DFT results

Calculations on Ta₂CaN₄ (C2/m) with HSE06 yield a computed smallest direct gap of 2.30 eV. Calculations on TaNa₅S₄Br₂ (Amm2) with HSE06 yield a computed smallest direct gap of 3.65 eV, a computed fundamental gap including spin–orbit effects of 3.62 eV and a computed minimum direct band gap with spin-orbit coupling of 3.65 eV. With GW (G0W0 from r2SCAN), we obtain for MnBaSbF (P4/nmm) a computed smallest direct gap of 1.62 eV, a computed fundamental gap including spin–orbit effects of 1.47 eV, a QP weight at the VBM of 0.74 and a quasiparticle weight at the conduction band minimum of 0.74. With r2SCAN+rVV10, we obtain for PuY₃Cs₃S₈ (R3̄m) a computed smallest direct gap of 0.97 eV.